DFT results

Q: What does r2SCAN meta-GGA give for Y<sub>5</sub>InAl<sub>2</sub> [I4/mcm]?
A: The second-order elastic constant C<sub>11</sub> is 111 GPa, the second-order elastic constant C<sub>12</sub> is 28.0 GPa, the second-order elastic constant C<sub>13</sub> is 42.5 GPa, the second-order elastic constant C<sub>33</sub> is 68.1 GPa, the second-order elastic constant C<sub>44</sub> is 46.9 GPa and the second-order elastic constant C<sub>66</sub> is 41.5 GPa.

Task: estimate the r2SCAN+rVV10 result for non-crystalline Zr-La-Ba-O (cation ratio Zr:La:Ba = 54:38:8) (remark: a learned potential made the glass).
Answer: density 5.72 g cm⁻³

Q: What does HSE06 hybrid DFT give for the (21-30) surface of CuH [P63mc] (ending in CuH over CuH, from the bulk band edges)?
A: The surface ionization energy is 5.0 eV.

Q: What does r2SCAN meta-GGA give for La<sub>3</sub>MgCu<sub>3</sub> [Cmcm]?
A: The g(E<sub>F</sub>) is 0.77 per eV per atom.

Q: What does HSE06 hybrid DFT give for RbBeMnS<sub>3</sub> [Cmcm]?
A: The calculated E<sub>g</sub>^dir is 1.20 eV.

Q: What does r2SCAN with HSE06 band edges give for the F vacancy in cubic perovskite CsCaF<sub>3</sub>?
A: The zero-phonon line (ZPL) for hole capture at q = 0 is 6.79 eV, the average phonon energy for hole capture in charge state 0 is 34 meV and the emission peak energy for radiative hole capture in charge state 0 is 5.43 eV.

Q: What does r2SCAN+rVV10 give for Ra2AgCl6 [P21/c]?
A: The E_above_hull is 7 meV per atom, the energy of cohesion is 3.76 eV per atom, the density is 4.80 g cm⁻³ and the ΔH<sub>f</sub> (incl. SOC) is -2.163 eV per atom.

Q: What does HSE06 hybrid DFT give for MgCd<sub>2</sub>ZnTe<sub>4</sub> [Pmm2]?
A: The volume is 33 Å³/atom.

Q: What does r2SCAN meta-GGA give for Co2NbIn [Fm-3m]?
A: The 3d-projected local density of states at the Fermi level per eV per cobalt atom is 0.16, the 4d-projected local density of states at the Fermi level per eV per niobium atom is 0.37, the 5s-projected local density of states at the Fermi level per eV per indium atom is 0.004 and the 5p-projected local density of states at the Fermi level per eV per indium atom is 0.093.

Q: What does r2SCAN+U give for BaV2O5 [Pmmn]?
A: The ⟨q<sub>Bader</sub>⟩(Ba) is 1.65 e, the ⟨q<sub>Bader</sub>⟩(V) is 2.12 e and the ⟨q<sub>Bader</sub>⟩(O) is -1.18 e.

Q: What does HSE06 hybrid DFT give for Cd<sub>5</sub>HgS<sub>2</sub>Se<sub>4</sub> [P3]?
A: The calculated largest spacing between adjacent energy levels near the Fermi level is 1.372 eV and the calculated HOMO-LUMO energy gap ΔE<sub>HL</sub> is 1.372 eV.

Q: What does r2SCAN meta-GGA give for Sr<sub>2</sub>MgAg<sub>3</sub>Zn<sub>4</sub> [P-4m2]?
A: The abs(C<sub>Q</sub>) for Mg is 2.88 MHz and the highest Mg NQR frequency is 0.865 MHz.